cubic Gd1 Hg1 Pt1 Zn1 in F-43m by PET-OMat-S (machine-learned potential) => cell volume V 329.4 Å³, number of atoms in the cell 16
rhombohedral Au1 Ba6 Ir1 Pt2 in R3 by r2SCAN => cell volume V (hexagonal axes) 1184 Å³, number of atoms in the cell 30
orthorhombic Au2 Se4 Sn1 Zn1 in Aem2 by PET-OMAD-S (machine-learned potential) => cell volume V (32 atoms) 820.4 Å³, volume per atom 25.64 Å³
orthorhombic Ca1 I1 O2 Sb1 in Cmcm by r2SCAN => cell volume V (20 atoms) 412.2 Å³
AlB7N8 in Pmm2 by LDA => cell volume V 151.0 Å³, number of atoms in the cell 16, volume per atom 9.440 Å³
VW3Pd2 in P4mm by PBEsol => cell volume V 89.03 Å³, number of atoms in the cell 6, volume per atom 14.84 Å³
monoclinic F7 Hf1 Pb1 in Pm by r2SCAN => cell volume V (18 atoms) 293.9 Å³
hexagonal H1 Ho1 S1 in P-6m2 by r2SCAN => cell volume V 44.56 Å³, number of atoms in the cell 3, volume per atom 14.85 Å³
tetragonal Ba3 Bi4 Rh1 Sc1 in P-4m2 by r2SCAN => cell volume V 320.9 Å³, number of formula units Z 1, volume per atom 35.66 Å³
cubic Al3 Mn1 in Pm-3m by SevenNet-0 (machine-learned potential) => cell volume V (4 atoms) 56.53 Å³
hexagonal C1 Mo1 N2 Ta2 in P-6m2 by PBEsol => cell volume V (6 atoms) 63.56 Å³
monoclinic K3 Ni1 S3 in C2/m by r2SCAN => cell volume V 774.2 Å³, number of formula units Z 4
TaNb3Ni8Cu4 in Fmm2 by PBEsol => cell volume V 782.0 Å³, number of formula units Z 4, volume per atom 12.22 Å³
Li2TaNbSe6 in R3 by PBE => cell volume V (hexagonal axes) 668.8 Å³, number of formula units Z 3
trigonal Ge2 S5 Sb1 Sc1 in P3m1 by rVV10 => cell volume V (9 atoms) 199.8 Å³
rhombohedral K1 Na1 O6 P2 in R3 by PBE => cell volume V (hexagonal axes) 344.0 Å³, number of formula units Z 3
monoclinic N4 Sr2 Ti1 Zn2 in P2_1 by r2SCAN => cell volume V 266.2 Å³, number of atoms in the cell 18
BaGe3Se4 in Pm by r²SCAN+rVV10 => cell volume V (8 atoms) 210.2 Å³
SrGe2 in P4332 by r2SCAN => cell volume V 307.8 Å³, number of formula units Z 4
trigonal Pt3 Se2 Te1 in P-3m1 by rev-vdW-DF2 => cell volume V (12 atoms) 250.4 Å³, volume per atom 20.87 Å³
tetragonal In1 Ni2 Pt2 Sc2 Zn1 in P-4m2 by optPBE-vdW => cell volume V (8 atoms) 129.4 Å³, volume per atom 16.17 Å³
CoNiAg in P3m1 by SevenNet-0 (machine-learned potential) => cell volume V 39.88 Å³, number of atoms in the cell 3
monoclinic Mo1 Si2 Ta2 Zr1 in Cm by r2SCAN => cell volume V 195.5 Å³, number of formula units Z 2
tetragonal Cu4 Mn1 Sc5 in P4/mmm by SevenNet-0 (machine-learned potential) => cell volume V (Z = 1) 172.5 Å³, volume per atom 17.25 Å³